compound & symmetry & theory & phonon contribution to the Helmholtz free energy (T = 50 K) [meV per atom] & phonon contribution to the Helmholtz free energy (T = 100 K) [meV per atom] & phonon contribution to the Helmholtz free energy (T = 200 K) [meV per atom] & phonon contribution to the Helmholtz free energy (T = 298 K) [meV per atom] & phonon contribution to the Helmholtz free energy (T = 600 K) [meV per atom] & phonon contribution to the Helmholtz free energy (T = 1000 K) [meV per atom] \\
\hline
CuBSeS & I2$_1$2$_1$2$_1$ & r²SCAN & 55 & 53 & 41 & 20 & -82 & -273 \\
Y$_3$Mg$_2$TiS$_8$ & R-3m & r²SCAN & 39 & 37 & 22 & -2 & -119 & -333 \\
Sr2Ag2ZrS5 & C2/m & r²SCAN & 28 & 23 & 0.0 & -33 & -179 & -431 \\
Ac$_4$O$_2$S$_3$F$_2$ & P-3m1 & r²SCAN & 37 & 33 & 16 & -12 & -138 & -363 \\
AgPdF$_3$ & P2$_1$/m & r²SCAN & 42 & 38 & 20 & -8 & -133 & -357 \\
Ge$_2$Te$_3$ & P-31m & r²SCAN+rVV10 & 20 & 12 & -17 & -57 & -225 & -508 \\
L12 Mn$_3$Sb & Pm-3m & r²SCAN & 27 & 23 & 2 & -30 & -171 & -418 \\
Cs3BiSe3 & P213 & r²SCAN+rVV10 & 12 & 1 & -37 & -87 & -285 & -607 \\